Calculated properties

compound, space group, theory, remark, result
Pm(0001) (P63/mmc)/AlP(110) (F-43m), -, r2SCAN+rVV10 with HSE06 band edges, this method failed a lab check: a barrier's change between two metals on one substrate; 4f levels left out, electron barrier height 0.66 eV; hole barrier height 1.61 eV
Mg15AlTe8Se8, #160, HSEsol, -, calculated band gap including spin-orbit coupling 1.16 eV; mass density 3.63 g/cm^3; formation energy with respect to competing phases 70 meV atom⁻¹
Rb3Ag2FeF9 (rubidium silver iron fluoride), #164, r2SCAN+U, -, net magnetic moment μ 0.27 μB/atom
pyrite-type magnesium ditelluride, -, r2SCAN meta-GGA, -, mass density 5.22 g/cm^3; formation energy with respect to competing phases -6 meV atom⁻¹; cohesive energy E_c 2.80 eV per atom